Simulation summary

Bi2O5Se in #36
functional: an optimally tuned hybrid with spin-orbit coupling
calculated Eg: 3.78 eV